[r2SCAN+rVV10] stannite Cu2CdSiTe4 (space group I-42m): unit cell volume = 441.1 Å³, number of atoms in the cell = 16
[r2SCAN meta-GGA] CeNH (space group F-43m): unit cell volume (Z = 4) = 159.4 Å³
[DFT (PBEsol)] Cd5HgS3TeSe2 (space group Cm): unit-cell volume (Z = 2) = 660.1 Å³
[r2SCAN meta-GGA] HfPt6Al (space group Amm2): unit cell volume = 740.2 Å³, number of formula units Z = 6
[r2SCAN+U] VReBr3Cl3 (space group P3): cell volume (8 atoms) = 220.2 Å³, volume per atom = 27.53 Å³
[revPBE] GdCOB (space group Cm): unit-cell volume (Z = 2) = 474.8 Å³
[MACE-MPA-0 (machine-learned potential)] Ni3Fe (space group I4/mmm): volume of the unit cell (8 atoms) = 89.40 Å³
[r2SCAN meta-GGA] LiLa(CN2)2 (space group P21/m): cell volume (16 atoms) = 217.0 Å³, volume per atom = 13.56 Å³
[r2SCAN meta-GGA] Ca3Zn2Ga (space group P4/mmm): unit cell volume (6 atoms) = 146.4 Å³
[r2SCAN meta-GGA] Tl2La4O4Te3 (space group I4/mmm): conventional cell volume = 657.5 Å³, number of formula units Z = 2
[r2SCAN+rVV10] ScCo2Ag (space group P4/mmm): cell volume V = 57.43 Å³, number of atoms in the cell = 4
[revTPSS] nickel tantalate (space group P4_2/mnm): volume of the conventional unit cell = 204.5 Å³, number of formula units Z = 2
[r2SCAN meta-GGA] Co2CuGe3 (space group P21/c): cell volume = 323.0 Å³, number of atoms in the cell = 24
[PET-OMat-S (machine-learned potential)] cubic lanthanum scandate: unit-cell volume (5 atoms) = 67.74 Å³
[r2SCAN+D3(BJ)] AlSBr (space group C2/m): volume of the unit cell (12 atoms) = 311.3 Å³
[r2SCAN meta-GGA] Sr2Ag3Sn (space group Pmc21): unit cell volume (12 atoms) = 319.1 Å³
[DFT (PBEsol)] In2GaSb3 (space group P3m1): unit cell volume = 391.6 Å³, number of atoms in the cell = 12
[PET-MAD-S 1.6 (machine-learned potential)] Ag2ZnSiS2Te2 (space group Fmm2): unit cell volume = 804.4 Å³, number of atoms in the cell = 32
[GFN1-xTB (tight binding)] RuCu8 (space group I4/mmm): cell volume = 251.7 Å³, number of atoms in the cell = 18
[BLYP+D3] Cd4SnSiO8 (space group P3m1): cell volume V = 209.1 Å³, number of atoms in the cell = 14, volume per atom = 14.93 Å³
[DFT (PBEsol)] Nb2PdPtGe2 (space group Pmc21): unit cell volume = 187.6 Å³, number of formula units Z = 2, volume per atom = 15.64 Å³
[r2SCAN+rVV10] RbTlBr2 (space group Amm2): unit cell volume (Z = 2) = 277.8 Å³
[GFN1-xTB (tight binding)] RuNi3Si8 (space group P4/mmm): unit cell volume (Z = 1) = 182.2 Å³
[r2SCAN+U] Ra4YbMn3O12 (space group R-3m): cell volume V (hexagonal axes) = 855.0 Å³, number of atoms in the cell = 60
[DFT (PBEsol)] PtAgCu4 (space group Pm): cell volume V = 77.37 Å³, number of atoms in the cell = 6, volume per atom = 12.90 Å³
[PET-OMAD-S (machine-learned potential)] PbAg2SiS3Se (space group P1): volume of the conventional unit cell = 175.8 Å³, number of atoms in the cell = 8
[HSE06 hybrid DFT] La2Ni3Ge (space group R-3m) (remark: doubtful: it relaxed to a cell whose proportions differ from the given one's by over 8%): volume of the unit cell (hexagonal axes) = 316.9 Å³, number of atoms in the cell = 18
[DFT-LDA] copper antimony disulfide (space group R3m): cell volume (hexagonal axes, Z = 3) = 251.3 Å³
[HSEsol] Ag2LiAsSe4 (space group I-4): unit cell volume (Z = 2) = 389.8 Å³
[r2SCAN+rVV10] W6RhNi (space group Pm-3): unit-cell volume = 119.3 Å³, number of formula units Z = 1
[r2SCAN+rVV10] Mg2Mn2P2O (space group I4/mmm): conventional cell volume = 214.3 Å³, number of atoms in the cell = 14
[r2SCAN meta-GGA] ErRu3O9 (space group P-3m1): unit cell volume = 328.1 Å³, number of atoms in the cell = 26